First-principles data

1. BeZnF4 in Cmcm: r2SCAN, with polar phonons by Feynman's polaron phonon-renormalised electron mass (Fröhlich polaron) 1.406 m_0
2. HgZnF4 in P2/c: r2SCAN, with polar phonons by Feynman's polaron phonon-renormalised electron mass (Fröhlich polaron) 0.916 m_0
3. ZnCaF4 in I41/a: r2SCAN, with polar phonons by Feynman's polaron phonon-renormalised electron mass (Fröhlich polaron) 2.471 m_0
4. GaZn2AgSe4 in I-4: r2SCAN, with polar phonons by Feynman's polaron phonon-renormalised electron mass (Fröhlich polaron) 0.113 m_0
5. LiSrP in P63/mmc: r2SCAN+rVV10 phonon-renormalised electron mass (Fröhlich polaron) 0.589 m_0, electron Fröhlich coupling constant α 1.37, large electron polaron binding energy 47.2 meV, Fröhlich coupling constant for holes 1.24, Fröhlich polaron binding energy for holes 42.5 meV, mean longitudinal optical phonon energy ħω_LO 34 meV
6. ScBi2O4Br in P4/mmm: r2SCAN, with polar phonons by Feynman's polaron phonon-renormalised electron mass (Fröhlich polaron) 0.333 m_0
7. vacancy-ordered double perovskite SnRb2Br6 in Fm-3m: r2SCAN+rVV10, with polar phonons by Feynman's polaron phonon-renormalised electron mass (Fröhlich polaron) 0.581 m_0
8. Y2SrTe4 in P2/m: r2SCAN+rVV10, with polar phonons by Feynman's polaron phonon-renormalised electron mass (Fröhlich polaron) 0.508 m_0, m_pol* (large hole polaron) 0.501 m_0
9. ScHg2KO4 in C2/m: DFT-r2SCAN phonon-renormalised electron mass (Fröhlich polaron) 0.708 m_0, electron Fröhlich coupling constant α 1.62, large electron polaron binding energy 89.8 meV, Fröhlich coupling constant for holes 2.80, Fröhlich polaron binding energy for holes 158.0 meV
10. MgB2N2 in R-3m: DFT-r2SCAN phonon-renormalised electron mass (Fröhlich polaron) 0.533 m_0, m_pol* (large hole polaron) 0.551 m_0, electron Fröhlich coupling constant α 0.75, large electron polaron binding energy 79.9 meV, Fröhlich coupling constant for holes 0.90, Fröhlich polaron binding energy for holes 97.4 meV
11. YCsTe2 in R-3m: r2SCAN+rVV10 phonon-renormalised electron mass (Fröhlich polaron) 0.602 m_0, electron Fröhlich coupling constant α 1.55, large electron polaron binding energy 31.5 meV, Fröhlich coupling constant for holes 1.58, Fröhlich polaron binding energy for holes 31.6 meV, mean longitudinal optical phonon energy ħω_LO 20 meV
12. rock-salt RbF in Fm-3m: r2SCAN, with polar phonons by Feynman's polaron phonon-renormalised electron mass (Fröhlich polaron) 1.500 m_0